Computed values

| Formula | Space group | experimental value | Theory | Result |
|---|---|---|---|---|
| hydrophilite (calcium dichloride) | - | refractive index = 1.52 (at 589 nm, 298 K) | r²SCAN+rVV10 shifted to the HSE06 gap | refractive index n (λ → ∞) 1.66; ε∞ 2.76; refractive index at a wavelength of 589 nm 1.68; long-wavelength Δn 0.024; Δn at 589 nm 0.025; Abbe number Vd 49 |
| Mg₂Ga₂Se₂S₃ | P3̄m1, No. 164 | - | r²SCAN+rVV10 shifted to the HSE06 gap | refractive index n (λ → ∞) 2.39; ε∞ 5.69; refractive index at a wavelength of 589 nm 2.51; long-wavelength Δn 0.042; Δn at 589 nm 0.044; threshold energy for direct absorption of 1 per micrometer 2.95 eV |
| C25H35NO4 | P1 | - | r²SCAN+rVV10 shifted to the HSE06 gap | refractive index n (λ → ∞) 1.66; ε∞ 2.75; refractive index at a wavelength of 589 nm 1.69; long-wavelength Δn 0.146; Δn at 589 nm 0.173; Abbe number Vd 31 |
| Zr₂TiPt₄Sb₄ | I4̄2m, No. 121 | - | r²SCAN shifted to the HSE06 gap | refractive index n (λ → ∞) 3.89; ε∞ 15.1; refractive index at a wavelength of 589 nm 5.45; long-wavelength Δn 0.069; Δn at 589 nm 0.304; threshold energy for direct absorption of 1 per micrometer 1.98 eV |
| CaBiInCl₆ | P3̄1c, No. 163 | - | r²SCAN shifted to the HSE06 gap with spin–orbit coupling | refractive index n (λ → ∞) 1.98; ε∞ 3.92; refractive index at a wavelength of 589 nm 2.11; long-wavelength Δn 0.013; Δn at 589 nm 0.002; threshold energy for direct absorption of 1 per micrometer 2.59 eV |
| Na₅Li₃Cl₈ | R3̄m, No. 166 | - | r²SCAN shifted to the HSE06 gap | refractive index n (λ → ∞) 1.63; ε∞ 2.64; refractive index at a wavelength of 589 nm 1.64; long-wavelength Δn 0.000; Δn at 589 nm 0.000; Abbe number Vd 50 |
| NaLi2InBr6 | R3 | - | r²SCAN+rVV10 shifted to the HSE06 gap | refractive index n (λ → ∞) 1.88; ε∞ 3.55; refractive index at a wavelength of 589 nm 1.94; long-wavelength Δn 0.004; Δn at 589 nm 0.004; Abbe number Vd 23 |
| LiHP₂O₆ | C2/c, No. 15 | - | r²SCAN shifted to the HSE06 gap | refractive index n (λ → ∞) 1.53; ε∞ 2.33; refractive index at a wavelength of 589 nm 1.54; long-wavelength Δn 0.056; Δn at 589 nm 0.058; Abbe number Vd 84 |
| C₁₀H₁₄MnO₉ | P1̄, No. 2 | - | r²SCAN+rVV10 shifted to the HSE06 gap | refractive index n (λ → ∞) 1.66; ε∞ 2.76; refractive index at a wavelength of 589 nm 1.68; long-wavelength Δn 0.248; Δn at 589 nm 0.264; Abbe number Vd 41 |
| AgIO3 | Pbca | - | r²SCAN+rVV10 shifted to the HSE06 gap | refractive index n (λ → ∞) 2.12; ε∞ 4.49; refractive index at a wavelength of 589 nm 2.19; long-wavelength Δn 0.094; Δn at 589 nm 0.104; Abbe number Vd 23 |
| Sr₃SbI₃ | Pm3̄m, No. 221 | - | r²SCAN+rVV10 shifted to the HSE06 gap | refractive index n (λ → ∞) 2.24; ε∞ 5.00; refractive index at a wavelength of 589 nm 2.62; threshold energy for direct absorption of 1 per micrometer 1.93 eV; calculated absorption onset energy minus bandgap 0.01 eV; threshold energy for direct absorption of 10 per micrometer 2.44 eV |
| RbAlO₂ (rubidium aluminate) | Fd3̄m, No. 227 | - | r²SCAN shifted to the HSE06 gap | refractive index n (λ → ∞) 1.61; ε∞ 2.60; refractive index at a wavelength of 589 nm 1.63; Abbe number Vd 56; threshold energy for direct absorption of 1 per micrometer 6.39 eV; calculated absorption onset energy minus bandgap 1.30 eV |